First-principles data

At the r²SCAN level, YMgPt4Si2 (Amm2) shows a hull distance of 74 meV atom⁻¹, an atomisation energy per atom of 5.73 eV per atom, a total DOS at the Fermi energy of 0.30 per eV per atom, a γ_bare of 5.68 mJ/(mol K²), a mass per unit volume of 11.92 g/cm3 and a formation enthalpy with spin-orbit coupling of -0.963 eV per atom. According to r²SCAN, the Y-Rh-Pt compound Y2RhPt5 (Pbam, orthorhombic) has a hull distance of 18 meV atom⁻¹, an atomisation energy per atom of 6.23 eV per atom, a total DOS at the Fermi energy of 0.89 per eV per atom, a γ_bare of 16.80 mJ/(mol K²), a mass per unit volume of 15.33 g/cm3 and a formation enthalpy with spin-orbit coupling of -0.933 eV per atom. According to r²SCAN, the Ba-Ni-Ru-Ga compound Ba2NiRuGa6 (R-3m, rhombohedral) has a hull distance of 48 meV atom⁻¹, an atomisation energy per atom of 3.68 eV per atom, a total DOS at the Fermi energy of 0.27 per eV per atom, a γ_bare of 6.4 mJ/(mol K²) and a mass per unit volume of 6.60 g/cm3. According to r²SCAN, C15 TaCr2 has a hull distance of 60 meV atom⁻¹, an atomisation energy per atom of 4.92 eV per atom, a total DOS at the Fermi energy of 0.82 per eV per atom, a γ_bare of 5.79 mJ/(mol K²), a mass per unit volume of 11.56 g/cm3 and a formation enthalpy with spin-orbit coupling of 0.052 eV per atom. As measured, it has a formation enthalpy of -27 kJ/mol (cubic, 298 K). As measured, TaCr2 (phase not stated) has a density of 11.23 g/cm³ (X-ray density). According to r²SCAN, the Ca-Cu-Zn compound CaCuZn4 (Pmma, orthorhombic) has a hull distance of 71 meV atom⁻¹, an atomisation energy per atom of 2.16 eV per atom, a total DOS at the Fermi energy of 0.39 per eV per atom, a γ_bare of 5.52 mJ/(mol K²) and a mass per unit volume of 5.95 g/cm3. According to r²SCAN, the Mg-Rh-Zn compound MgRhZn4 (Pmma, orthorhombic) has a hull distance of 117 meV atom⁻¹, an atomisation energy per atom of 2.40 eV per atom, a total DOS at the Fermi energy of 0.30 per eV per atom, a γ_bare of 4.26 mJ/(mol K²) and a mass per unit volume of 7.09 g/cm3. At the r²SCAN level, the titanium indium phosphide Ti6In2P (P-62m, hexagonal) shows a hull distance of 21 meV atom⁻¹, an atomisation energy per atom of 4.56 eV per atom, a total DOS at the Fermi energy of 0.60 per eV per atom, a γ_bare of 12.78 mJ/(mol K²) and a mass per unit volume of 5.73 g/cm3. According to r²SCAN, NaRh2SiP (I4mm, tetragonal) has a hull distance of 0.0 meV atom⁻¹, an atomisation energy per atom of 4.79 eV per atom, a total DOS at the Fermi energy of 0.30 per eV per atom, a γ_bare of 3.55 mJ/(mol K²) and a mass per unit volume of 6.10 g/cm3.